DFT-r2SCAN run on Ba2AlTaO6 in R-3m finished: average volume per atom = 13.4 Å³/atom
DFT-r2SCAN run on Sc₅Ni₂As in I4/mcm finished: average volume per atom = 18.6 Å³/atom